{"formula": "SnMnAg2S4", "sg": "I-42m, #121", "xc": "DFT-r2SCAN", "energy above the convex hull [meV atom⁻¹]": 13, "cohesive energy per atom [eV atom⁻¹]": 3.53, "density [g/cc]": 4.56, "formation energy per atom including spin-orbit coupling [eV atom⁻¹]": -0.517, "measured": "SnMnAg2S4 (agmantinite, orthorhombic, Pmn21): density 4.574 g/cm³ (natural mineral, from X-ray cell)"}
{"formula": "Na5ClF4", "sg": "C2/m", "xc": "DFT-r2SCAN", "energy above the convex hull [meV atom⁻¹]": 58, "cohesive energy per atom [eV atom⁻¹]": 3.74, "density [g/cc]": 2.62}